formula; space group; functional; result
Cu₂ZrTe₂Se; No. 12; r2SCAN; "energy above hull 21 meV/atom; cohesive energy 4.12 eV/atom; states at Fermi level 0.02 per eV per atom; unenhanced Sommerfeld coefficient 0.36 mJ/(mol K²); density 6.22 g/cm³; formation energy with spin-orbit coupling -0.690 eV/atom"
Nb12ZnSn3; Pmmm; r2SCAN; "energy above hull 35 meV/atom; cohesive energy 5.69 eV/atom; states at Fermi level 1.44 per eV per atom; unenhanced Sommerfeld coefficient 54.4 mJ/(mol K²); density 8.73 g/cm³; formation energy with spin-orbit coupling -0.159 eV/atom"
U₂Co₃Al₉; No. 63; r2SCAN; "energy above hull 21 meV/atom; cohesive energy 4.48 eV/atom; states at Fermi level 0.35 per eV per atom; unenhanced Sommerfeld coefficient 11.5 mJ/(mol K²); density 6.79 g/cm³; formation energy with spin-orbit coupling -0.386 eV/atom"
Ta₆Mn₅Ir; No. 71; r2SCAN; "energy above hull 66 meV/atom; cohesive energy 6.10 eV/atom; states at Fermi level 0.36 per eV per atom; unenhanced Sommerfeld coefficient 10.2 mJ/(mol K²); density 14.84 g/cm³; formation energy with spin-orbit coupling -0.198 eV/atom"
MoNi₂Rh₂; No. 12; r2SCAN; "energy above hull 82 meV/atom; cohesive energy 5.25 eV/atom; states at Fermi level 1.07 per eV per atom; unenhanced Sommerfeld coefficient 12.55 mJ/(mol K²); density 10.87 g/cm³"
ZrTi₂N₃; No. 71; r2SCAN; "energy above hull 61 meV/atom; cohesive energy 6.79 eV/atom; states at Fermi level 0.40 per eV per atom; unenhanced Sommerfeld coefficient 5.70 mJ/(mol K²); density 6.08 g/cm³"
La₂Pd₆GaSi; No. 59; r2SCAN; "energy above hull 53 meV/atom; cohesive energy 4.83 eV/atom; states at Fermi level 0.50 per eV per atom; unenhanced Sommerfeld coefficient 11.7 mJ/(mol K²); density 8.48 g/cm³"
Sc₂Ir₃Zn; No. 164; r2SCAN; "energy above hull 13 meV/atom; cohesive energy 5.99 eV/atom; states at Fermi level 0.30 per eV per atom; unenhanced Sommerfeld coefficient 4.26 mJ/(mol K²); density 13.09 g/cm³; formation energy with spin-orbit coupling -0.824 eV/atom"
La3P2; R-3m; r2SCAN+rVV10; "energy above hull 37 meV/atom; cohesive energy 5.38 eV/atom; states at Fermi level 0.36 per eV per atom; unenhanced Sommerfeld coefficient 4.30 mJ/(mol K²); density 5.06 g/cm³"
BaMgCu; No. 189; r2SCAN; "energy above hull 96 meV/atom; cohesive energy 2.54 eV/atom; states at Fermi level 0.74 per eV per atom; unenhanced Sommerfeld coefficient 5.22 mJ/(mol K²); density 4.35 g/cm³"
Ca₄Sn₂F; No. 139; r2SCAN; "energy above hull 89 meV/atom; cohesive energy 3.68 eV/atom; states at Fermi level 0.57 per eV per atom; unenhanced Sommerfeld coefficient 9.45 mJ/(mol K²); density 3.60 g/cm³; formation energy with spin-orbit coupling -1.430 eV/atom"
W₃MoTe₂Se₄S₂; No. 156; r2SCAN+rVV10; "energy above hull 80 meV/atom; cohesive energy 4.96 eV/atom; states at Fermi level 0.06 per eV per atom; unenhanced Sommerfeld coefficient 1.8 mJ/(mol K²); density 8.41 g/cm³; formation energy with spin-orbit coupling -0.513 eV/atom"
KLi4Cu3F12; Im-3; r2SCAN; "energy above hull 28 meV/atom; cohesive energy 3.94 eV/atom; states at Fermi level 0.76 per eV per atom; unenhanced Sommerfeld coefficient 36.0 mJ/(mol K²); density 3.90 g/cm³"
TaNbCAs; No. 186; r2SCAN; "energy above hull 25 meV/atom; cohesive energy 6.93 eV/atom; states at Fermi level 0.31 per eV per atom; unenhanced Sommerfeld coefficient 2.92 mJ/(mol K²); density 10.48 g/cm³; formation energy with spin-orbit coupling -0.712 eV/atom"
LaGa3; C2/m; r2SCAN; "energy above hull 0.0 meV/atom; cohesive energy 3.79 eV/atom; states at Fermi level 0.19 per eV per atom; unenhanced Sommerfeld coefficient 1.80 mJ/(mol K²); density 6.71 g/cm³"
YPd₃O₆; No. 65; r2SCAN; "energy above hull 42 meV/atom; cohesive energy 4.73 eV/atom; states at Fermi level 0.17 per eV per atom; unenhanced Sommerfeld coefficient 4.0 mJ/(mol K²); density 6.97 g/cm³"